Simulation summary

formula; space group; theory; remark; result
CGaTi3; Pm-3m, cubic; GGA-PBEsol; -; "unit cell volume 69.82 Å³; number of atoms in the cell 5; volume per atom 13.96 Å³"
GaPdZr; P63/mmc, hexagonal; DFT-LDA; -; "unit cell volume (Z = 2) 96.93 Å³; volume per atom 16.16 Å³"
TiRuAuPt; Pmmm; BEEF-vdW; -; "unit cell volume (4 atoms) 62.44 Å³; volume per atom 15.61 Å³"
HfLaNaO6Pb; F-43m, cubic; r²SCAN; -; unit cell volume (Z = 4) 564.7 Å³
CaGe2P2; C2/m, monoclinic; r2SCAN+rVV10; -; "unit cell volume (Z = 2) 204.0 Å³; volume per atom 20.40 Å³"
CuSi2Zr; P4/nmm, tetragonal; DFT-LDA; -; unit cell volume (Z = 2) 118.6 Å³
Sr3BiMnFeSb2O12; Cc; r²SCAN; -; "unit cell volume 1038 Å³; number of atoms in the cell 80"
bismuth oxyselenide (Bi2O2Se); I4/mmm, tetragonal; MS0; -; "unit cell volume 185.7 Å³; number of formula units Z 2"
B2I8Mg; P-3m1, trigonal; PET-OMat-S+D3(BJ) (machine-learned potential); -; "unit cell volume 425.4 Å³; number of atoms in the cell 11"
OSrY; C2/m, monoclinic; r2SCAN+D3(BJ)-ATM; -; unit cell volume (24 atoms) 782.9 Å³
Br2Cl3K5; Immm, orthorhombic; PET-OMat-S (machine-learned potential); -; unit cell volume (20 atoms) 692.7 Å³
Br2CsCu; P4/nmm, tetragonal; HSE12s; -; "unit cell volume 261.7 Å³; number of atoms in the cell 8"
bismuth selenoiodide (BiSeI); Pnma, orthorhombic; DFT-LDA; -; unit cell volume (12 atoms) 366.1 Å³
Sc2SeSi; R-3m, rhombohedral; MACE-MPA-0 (machine-learned potential); -; unit cell volume (hexagonal axes, 12 atoms) 246.0 Å³
AgCoF4; Cmmm, orthorhombic; r2SCAN+U; -; unit cell volume (12 atoms) 165.8 Å³
C6NbSi5; P3m1, trigonal; MS-PBEl; -; "unit cell volume 133.0 Å³; number of atoms in the cell 12"
MnRu3; P4/mmm, tetragonal; GGA-PBEsol; doubtful; unit cell volume (Z = 1) 50.71 Å³
Ru4ScV3; P4/mmm, tetragonal; GGA-PBEsol; -; "unit cell volume 109.6 Å³; number of formula units Z 1"
O6Sc3Tm; R3, rhombohedral; r²SCAN; -; unit cell volume (hexagonal axes, Z = 3) 363.9 Å³
Hf2TiN3; I4/mmm; r²SCAN; -; "unit cell volume 132.4 Å³; number of atoms in the cell 12"
GaK; Pnma, orthorhombic; r²SCAN; -; "unit cell volume 287.2 Å³; number of formula units Z 4"
BaLaSr4; Amm2, orthorhombic; r²SCAN; -; "unit cell volume 641.1 Å³; number of atoms in the cell 12"
ErMgNi; P-62m; r²SCAN; -; "unit cell volume 174.0 Å³; number of atoms in the cell 9"
B2O6ScY; C2, monoclinic; r²SCAN; -; "unit cell volume (20 atoms) 220.2 Å³; volume per atom 11.01 Å³"
P2SiTi; Pm, monoclinic; rVV10; -; "unit cell volume 62.28 Å³; number of atoms in the cell 4"
HfS8Ti7; P-6m2, hexagonal; PET-OMAD-S (machine-learned potential); -; "unit cell volume 234.2 Å³; number of formula units Z 1"
Au6GaSiSr4; Fmm2, orthorhombic; GGA-PBEsol; -; "unit cell volume (Z = 4) 1156 Å³; volume per atom 24.08 Å³"
osmium ditelluride (OsTe2); Pa-3, cubic; r2SCANh; -; "unit cell volume 264.4 Å³; number of formula units Z 4; volume per atom 22.03 Å³"
Rh3P2; P-4m2; HSE; -; unit cell volume (5 atoms) 67.98 Å³
Ga4Se3Te3; Cm, monoclinic; GGA-PBEsol; -; unit cell volume (20 atoms) 556.4 Å³
Rb2Li3AlO4; Ibam; r²SCAN; -; unit cell volume (40 atoms) 528.4 Å³
wurtzite aluminum arsenide; -; r²SCAN; -; unit cell volume (Z = 2) 91.56 Å³